DFT results

rhombohedral BaSrNBr in R3m by DFT-LDA => unit-cell volume (hexagonal axes, Z = 3) 298.0 Å³
AlBN2 in P3m1 by DFT (PBE) => unit-cell volume 33.53 Å³, number of formula units Z 1
orthorhombic Ra₃SrTe₄ in Cmmm by DFT (PBEsol) => unit-cell volume 691.2 Å³, number of atoms in the cell 16
tetragonal TaW in P4/nmm by MS0 => unit-cell volume 65.80 Å³, number of atoms in the cell 4, volume per atom 16.45 Å³